Calculated properties

Crystal	Symmetry	Functional	Net magnetic moment [μB/formula unit]
Cu3VO4	I-42m	PBE0	0.00
GeSi2S6	C2/c	HSE	0.00